Zn2NpO2(PO4)2 in C2/m by r²SCAN -> magnetisation 0.061 T
ScAsO4 (scandium arsenate) in Cmcm by r²SCAN -> elastic constant (C11) 247 GPa, elastic constant (C12) 72.8 GPa, elastic constant (C13) 62.8 GPa, elastic constant (C22) 101 GPa, elastic constant (C23) 45.4 GPa, elastic constant (C33) 140 GPa